Formula  Symmetry  Method  Result
Ba2Au2BiSb  P-6m2  r²SCAN  cell volume V 193.1 Å³; number of formula units Z 1
BaAg2Al3  P6/mmm  HSE06  conventional cell volume (6 atoms) 130.0 Å³; volume per atom 21.67 Å³